Calculations on InGaAsP (space group P-4m2) with GFN1-xTB (tight binding) yield a lowest optical phonon at the zone centre (negative if imaginary) of 31.63 cm⁻¹.

With r2SCAN+rVV10, we obtain for Ge3As2P (space group C2/m) a shear modulus of 25.2 GPa, a Young's modulus of 60.4 GPa, a Poisson ratio of 0.20, a density of 4.80 g/cm³, a hydrostatic bulk modulus of 21.5 GPa and a universal anisotropy index of 4.9.

Calculations on Li3TaO4 (space group P2/c) with Boltzmann equation in the hybrid HSE06 yield a share of the lattice thermal conductivity that is tunnelling between modes at 300 K by the Boltzmann equation in HSE06 of 30.35 %, a ratio of the best direction's lattice thermal conductivity to the worst's at 300 K by the Boltzmann equation in HSE06 of 1.51, a lattice thermal conductivity in its worst direction at 300 K by the Boltzmann equation in HSE06 of 2.04 W/(m K), a mean width of the phonons, as a share of their frequency, in HSE06 at 300 K of 5.8 % and a mean lattice thermal conductivity at 300 K by the Boltzmann equation in HSE06 of 2.49 W/(m K).

Calculations on Ba2Bi2Si4O13 (space group C2/c) (at T = 300 K) with DFT (r2SCAN) yield a lattice thermal conductivity (a) of 1.4 W/(m K), a lattice thermal conductivity (b) of 1.6 W/(m K) and a lattice thermal conductivity (c) of 1.9 W/(m K).

Calculations on YPdSn (space group P-62m) with DFT (r2SCAN) yield a mean Bader basin volume (Y) of 16.2 Å³, a mean Bader basin volume (Pd) of 23.2 Å³ and a mean Bader basin volume (Sn) of 26.6 Å³.

With r2SCAN+U, we obtain for MgMn4Si8O22 (space group P1) a hole mass (along c) of 3.1 m_e.

Calculations on ThNi2H2 (space group P6/mmm) with PBEsol + spin-orbit coupling yield a resistivity rise at 300 K of 0.41 % per K, a resistivity at 77 K of 3.0 μΩ cm, a resistivity of 8nm wire along best of three axes at 300 K of 17 μΩ cm, a current weighted mean free path at 300 K of 6.5 nm, a Drude lifetime at 300 K of 11 fs and an electronic thermal conductivity by Wiedemann Franz at 300 K of 43 W/(m K).

Calculations on IrAg2CuAl4 (space group P3m1) (+1.6% strain applied along the [11-20] axis) with DFT (r2SCAN) yield a density of states within about 0.2 eV of the Fermi level of 0.226 states/eV per atom, an energy relative to the unstrained cell of 1.850 meV/atom and a uniaxial stress, positive in tension of 2.247 GPa.